First-principles data

Compound & Space group & Method & G-modulus [GPa] & Modulus of elasticity in tension [GPa] & Poisson ratio & ρ$_{calc}$ [g/cm3] & Bulk modulus (K) [GPa] & Universal anisotropy factor A$_U$ \\
\hline
FeTi2O5 & Cmcm & r2SCAN+U & 66.0 & 177 & 0.34 & 4.14 & 184 & 0.22 \\
hexagonal Fe6ErGe6 & P6/mmm, no. 191 & r2SCAN meta-GGA & 83.8 & 207 & 0.23 & 8.45 & 129 & 0.30 \\
Ir4Sn3Si & Pm & r2SCAN meta-GGA & 58.6 & 157 & 0.34 & 13.2 & 156 & 1.4 \\
strontium hydrogen selenite (Sr(HSeO$_3$)$_2$) & P$\bar{1}$ & r2SCAN+rVV10 & 17.4 & 44.4 & 0.28 & 3.87 & 28.8 & 2.4 \\